{"compound": "Mg2CoSn2", "space_group": "C2/c", "method": "r²SCAN", "E_above_hull [meV per atom]": 149, "E_coh [eV/atom]": 2.94, "density of states at the Fermi level [per eV per atom]": 0.51, "γ_band [mJ/(mol K²)]": 5.95, "ρ [g/cm3]": 5.26, "ΔEf with SOC [eV/atom]": -0.008}
{"compound": "Ag3GeF8", "space_group": "C222", "method": "r²SCAN", "E_above_hull [meV per atom]": 61, "E_coh [eV/atom]": 3.44, "density of states at the Fermi level [per eV per atom]": 0.44, "γ_band [mJ/(mol K²)]": 12.4, "ρ [g/cm3]": 4.52}
{"compound": "Au8MgGe2", "space_group": "C2/m, monoclinic", "method": "r²SCAN", "E_above_hull [meV per atom]": 93, "E_coh [eV/atom]": 3.41, "density of states at the Fermi level [per eV per atom]": 0.33, "γ_band [mJ/(mol K²)]": 8.6, "ρ [g/cm3]": 14.36, "ΔEf with SOC [eV/atom]": -0.064}
{"compound": "Ga2Pd2ScY", "space_group": "P-3m1, trigonal", "method": "r²SCAN", "E_above_hull [meV per atom]": 8, "E_coh [eV/atom]": 4.58, "density of states at the Fermi level [per eV per atom]": 0.52, "γ_band [mJ/(mol K²)]": 7.32, "ρ [g/cm3]": 7.22}
{"compound": "In2Mg2La", "space_group": "I4/mmm, tetragonal", "method": "r²SCAN", "E_above_hull [meV per atom]": 0.0, "E_coh [eV/atom]": 2.89, "density of states at the Fermi level [per eV per atom]": 0.31, "γ_band [mJ/(mol K²)]": 3.60, "ρ [g/cm3]": 5.20}
{"compound": "Bi2AgSr", "space_group": "I4/mmm, tetragonal", "method": "r²SCAN+rVV10", "E_above_hull [meV per atom]": 58, "E_coh [eV/atom]": 3.04, "density of states at the Fermi level [per eV per atom]": 0.56, "γ_band [mJ/(mol K²)]": 5.28, "ρ [g/cm3]": 8.81, "ΔEf with SOC [eV/atom]": -0.507}
{"compound": "Al2Ag9Ba3", "space_group": "Immm, orthorhombic", "method": "r²SCAN", "E_above_hull [meV per atom]": 90, "E_coh [eV/atom]": 2.96, "density of states at the Fermi level [per eV per atom]": 0.48, "γ_band [mJ/(mol K²)]": 16.0, "ρ [g/cm3]": 6.81}
{"compound": "Fe2LaSiB", "space_group": "I4mm, tetragonal", "method": "r²SCAN", "E_above_hull [meV per atom]": 168, "E_coh [eV/atom]": 5.13, "density of states at the Fermi level [per eV per atom]": 0.53, "γ_band [mJ/(mol K²)]": 6.25, "ρ [g/cm3]": 6.19}
{"compound": "Sr6P2NSe", "space_group": "P2_1/c, monoclinic", "method": "r²SCAN+rVV10", "E_above_hull [meV per atom]": 94, "E_coh [eV/atom]": 3.88, "density of states at the Fermi level [per eV per atom]": 0.15, "γ_band [mJ/(mol K²)]": 3.6, "ρ [g/cm3]": 3.88}
{"compound": "Mn2NiGaC", "space_group": "P4/mmm", "method": "r²SCAN", "E_above_hull [meV per atom]": 114, "E_coh [eV/atom]": 4.44, "density of states at the Fermi level [per eV per atom]": 0.42, "γ_band [mJ/(mol K²)]": 4.95, "ρ [g/cm3]": 7.14}
{"compound": "MgTi4S8", "space_group": "C2/m", "method": "r²SCAN", "E_above_hull [meV per atom]": 2, "E_coh [eV/atom]": 4.97, "density of states at the Fermi level [per eV per atom]": 0.48, "γ_band [mJ/(mol K²)]": 14.7, "ρ [g/cm3]": 3.13}
{"compound": "In4SbTe3", "space_group": "I4/mmm, tetragonal", "method": "r²SCAN+rVV10", "E_above_hull [meV per atom]": 42, "E_coh [eV/atom]": 2.95, "density of states at the Fermi level [per eV per atom]": 0.33, "γ_band [mJ/(mol K²)]": 6.24, "ρ [g/cm3]": 6.89, "ΔEf with SOC [eV/atom]": -0.333}
{"compound": "MgY2La", "space_group": "P4mm, tetragonal", "method": "r²SCAN", "E_above_hull [meV per atom]": 33, "E_coh [eV/atom]": 3.50, "density of states at the Fermi level [per eV per atom]": 0.79, "γ_band [mJ/(mol K²)]": 7.48, "ρ [g/cm3]": 4.37}
{"compound": "BiSnPd2La", "space_group": "P4/nmm, tetragonal", "method": "r²SCAN", "E_above_hull [meV per atom]": 61, "E_coh [eV/atom]": 4.34, "density of states at the Fermi level [per eV per atom]": 0.39, "γ_band [mJ/(mol K²)]": 4.60, "ρ [g/cm3]": 9.56, "ΔEf with SOC [eV/atom]": -0.774}
{"compound": "AgPt4Ba8", "space_group": "Cm, monoclinic", "method": "r²SCAN", "E_above_hull [meV per atom]": 77, "E_coh [eV/atom]": 3.83, "density of states at the Fermi level [per eV per atom]": 0.42, "γ_band [mJ/(mol K²)]": 12.9, "ρ [g/cm3]": 5.72, "ΔEf with SOC [eV/atom]": -0.563}
{"compound": "Ir4MgB4", "space_group": "P4_2/nmc, tetragonal", "method": "r²SCAN", "E_above_hull [meV per atom]": 89, "E_coh [eV/atom]": 6.41, "density of states at the Fermi level [per eV per atom]": 0.30, "γ_band [mJ/(mol K²)]": 6.39, "ρ [g/cm3]": 13.37, "ΔEf with SOC [eV/atom]": -0.275}
{"compound": "Zn2Cu3Pd4", "space_group": "P-3m1, trigonal", "method": "r²SCAN", "E_above_hull [meV per atom]": 52, "E_coh [eV/atom]": 3.77, "density of states at the Fermi level [per eV per atom]": 0.31, "γ_band [mJ/(mol K²)]": 6.57, "ρ [g/cm3]": 10.31}
{"compound": "TlCu2OsCl8", "space_group": "P-1", "method": "r²SCAN+rVV10", "E_above_hull [meV per atom]": 48, "E_coh [eV/atom]": 3.28, "density of states at the Fermi level [per eV per atom]": 0.18, "γ_band [mJ/(mol K²)]": 5.0, "ρ [g/cm3]": 4.61, "ΔEf with SOC [eV/atom]": -0.790}
{"compound": "Y2Zn3", "space_group": "Cmcm", "method": "r²SCAN", "E_above_hull [meV per atom]": 25, "E_coh [eV/atom]": 2.93, "density of states at the Fermi level [per eV per atom]": 0.68, "γ_band [mJ/(mol K²)]": 8.00, "ρ [g/cm3]": 5.80}
{"compound": "ScIrCuIn", "space_group": "F-43m", "method": "r²SCAN", "E_above_hull [meV per atom]": 88, "E_coh [eV/atom]": 4.87, "density of states at the Fermi level [per eV per atom]": 0.56, "γ_band [mJ/(mol K²)]": 5.24, "ρ [g/cm3]": 10.42, "ΔEf with SOC [eV/atom]": -0.502}
{"compound": "Al3AgCa3", "space_group": "C2/m, monoclinic", "method": "r²SCAN", "E_above_hull [meV per atom]": 63, "E_coh [eV/atom]": 3.11, "density of states at the Fermi level [per eV per atom]": 0.65, "γ_band [mJ/(mol K²)]": 10.71, "ρ [g/cm3]": 2.83}
{"compound": "La3RuBi", "space_group": "P63/mmc", "method": "r²SCAN+rVV10", "E_above_hull [meV per atom]": 59, "E_coh [eV/atom]": 5.06, "density of states at the Fermi level [per eV per atom]": 0.85, "γ_band [mJ/(mol K²)]": 10.00, "ρ [g/cm3]": 8.09, "ΔEf with SOC [eV/atom]": -0.660}
{"compound": "Bi2AuHf6", "space_group": "P-62m, hexagonal", "method": "r²SCAN", "E_above_hull [meV per atom]": 22, "E_coh [eV/atom]": 5.40, "density of states at the Fermi level [per eV per atom]": 0.56, "γ_band [mJ/(mol K²)]": 11.79, "ρ [g/cm3]": 13.99, "ΔEf with SOC [eV/atom]": -0.272}
{"compound": "GaIn5Mg6", "space_group": "Cmmm, orthorhombic", "method": "r²SCAN", "E_above_hull [meV per atom]": 14, "E_coh [eV/atom]": 2.22, "density of states at the Fermi level [per eV per atom]": 0.37, "γ_band [mJ/(mol K²)]": 10.3, "ρ [g/cm3]": 4.97}
{"compound": "ZrPSe", "space_group": "Immm, orthorhombic", "method": "r²SCAN", "E_above_hull [meV per atom]": 26, "E_coh [eV/atom]": 5.17, "density of states at the Fermi level [per eV per atom]": 0.12, "γ_band [mJ/(mol K²)]": 0.87, "ρ [g/cm3]": 5.74}
{"compound": "Ta6WRh", "space_group": "I4/mmm", "method": "r²SCAN", "E_above_hull [meV per atom]": 15, "E_coh [eV/atom]": 7.84, "density of states at the Fermi level [per eV per atom]": 0.58, "γ_band [mJ/(mol K²)]": 10.88, "ρ [g/cm3]": 16.64, "ΔEf with SOC [eV/atom]": -0.200}
{"compound": "Cu5Ni4", "space_group": "I4/mmm, tetragonal", "method": "r²SCAN", "E_above_hull [meV per atom]": 44, "E_coh [eV/atom]": 4.19, "density of states at the Fermi level [per eV per atom]": 0.59, "γ_band [mJ/(mol K²)]": 12.51, "ρ [g/cm3]": 9.28}
{"compound": "Nb2TiSb", "space_group": "Ama2, orthorhombic", "method": "r²SCAN", "E_above_hull [meV per atom]": 14, "E_coh [eV/atom]": 5.40, "density of states at the Fermi level [per eV per atom]": 1.17, "γ_band [mJ/(mol K²)]": 11.00, "ρ [g/cm3]": 8.13, "ΔEf with SOC [eV/atom]": -0.375}
{"compound": "In3AgLa12", "space_group": "P4/mmm, tetragonal", "method": "r²SCAN", "E_above_hull [meV per atom]": 38, "E_coh [eV/atom]": 3.87, "density of states at the Fermi level [per eV per atom]": 1.16, "γ_band [mJ/(mol K²)]": 43.8, "ρ [g/cm3]": 6.80}
{"compound": "Ga7NiBa2", "space_group": "P-4m2, tetragonal", "method": "r²SCAN", "E_above_hull [meV per atom]": 84, "E_coh [eV/atom]": 3.29, "density of states at the Fermi level [per eV per atom]": 0.50, "γ_band [mJ/(mol K²)]": 11.7, "ρ [g/cm3]": 6.34}
{"compound": "MgZrPt", "space_group": "Pnma", "method": "r²SCAN", "E_above_hull [meV per atom]": 0.0, "E_coh [eV/atom]": 5.22, "density of states at the Fermi level [per eV per atom]": 0.54, "γ_band [mJ/(mol K²)]": 3.81, "ρ [g/cm3]": 8.96, "ΔEf with SOC [eV/atom]": -0.857}
{"compound": "AlCo2Sc", "space_group": "Fm-3m, cubic", "method": "r²SCAN", "E_above_hull [meV per atom]": 4, "E_coh [eV/atom]": 4.69, "density of states at the Fermi level [per eV per atom]": 0.31, "γ_band [mJ/(mol K²)]": 2.88, "ρ [g/cm3]": 5.99}